When BaAgF4 (I4/mcm) is calculated with r²SCAN, the conventional cell volume (24 atoms) is 423.8 Å³.
When orthorhombic HfTiSiGe (Pmm2, orthorhombic) is calculated with PBE, the volume of the unit cell is 136.0 Å³ and the number of formula units Z is 2.
We ran MACE-MPA-0 (machine-learned potential) on rhombohedral BaAl2PbO6 (R32, rhombohedral) and found that its unit cell volume (hexagonal axes, 30 atoms) is 350.5 Å³.
We ran r2SCAN+rVV10 on triclinic LaBN2 (P-1, triclinic) and found that its unit cell volume is 302.6 Å³ and its number of atoms in the cell is 24.
When cubic Ba2TiPtO6 (Fm-3m, cubic) is calculated with r²SCAN, the cell volume is 517.6 Å³ and the number of formula units Z is 4.
We ran r²SCAN on tetragonal Ta2AgCu (P4mm, tetragonal) and found that its cell volume V is 65.42 Å³ and its number of formula units Z is 1.
When monoclinic Si7C (Pm, monoclinic) is calculated with PBEsol, the unit cell volume is 137.2 Å³ and the number of atoms in the cell is 8.
When monoclinic GeSiO4 (C2, monoclinic) is calculated with LDA, the volume of the conventional unit cell is 358.5 Å³, the number of formula units Z is 4 and the volume per atom is 14.94 Å³.
When bcc tantalum is calculated with SCAN, the cell volume (2 atoms) is 35.11 Å³ and the volume per atom is 17.55 Å³.
We ran PET-OMat-S (machine-learned potential) on LaCo2SnSi (I4mm) and found that its volume of the unit cell is 184.2 Å³ and its number of formula units Z is 2.
When CdI2-type hafnium disulfide is calculated with LDA, the unit cell volume (3 atoms) is 61.52 Å³.
When triclinic MgCrSF5 (P1, triclinic) is calculated with r2SCAN+U, the conventional cell volume (16 atoms) is 289.6 Å³ and the volume per atom is 18.10 Å³.
We ran PBE on tetragonal Cs5P5Se12 (P-4, tetragonal) and found that its unit cell volume is 1599 Å³ and its number of atoms in the cell is 44.
When monoclinic ScGaN2 (C2/m, monoclinic) is calculated with PBE, the unit cell volume is 171.2 Å³, the number of formula units Z is 4 and the volume per atom is 10.70 Å³.
We ran PBEsol on tetragonal Bi2TiAlO6 (P4/mmm, tetragonal) and found that its unit cell volume (Z = 1) is 113.8 Å³ and its volume per atom is 11.38 Å³.
We ran MACE-MPA-0 (machine-learned potential) on orthorhombic Ba2PbAs2 (Cmc2_1, orthorhombic) and found that its cell volume V (Z = 4) is 702.6 Å³ and its volume per atom is 35.13 Å³.